BeCsO4V (No. 164), temperature: 300 by self-consistent phonons (a learned potential corrected by PBEsol, on DFT's structure as the potential relaxed it when warm) → SCPH phonon free energy at 300 K using a machine-learned potential corrected to PBEsol 38.6 meV atom⁻¹, SCPH phonon entropy at 300 K using a machine-learned potential corrected to PBEsol 154.0 J/(mol K)
GdH6Ir (No. 216), element: H by harmonic phonons (r²SCAN, with PBEsol's Born charges) → upper-to-lower edge frequency ratio of the lowest phonon band gap (r2SCAN, 1 if no gap) 1.05, zero-point energy (ZPE) calculated with r2SCAN 168.0 meV atom⁻¹, S_vib(298 K, r2SCAN) 104.8 J/(mol K), harmonic phonon specific heat Cph at 298 K using the r2SCAN functional 86.4 J/(mol K), hydrogen phonon band centre ωav (r2SCAN) 1164 cm⁻¹, H-sublattice mean force constant at the r2SCAN level 101 N/m